According to TDDFT on the F centre (PBE0, in an embedded cluster), ordered Na0.5Li0.5F (P4/mmm) has a mean F-center absorption energy (TDDFT) of 4.49 eV, a position of the lowest-energy component of the F-center band from time-dependent DFT of 3.97 eV and a F-centre absorption band splitting by time-dependent density functional theory of 0.78 eV.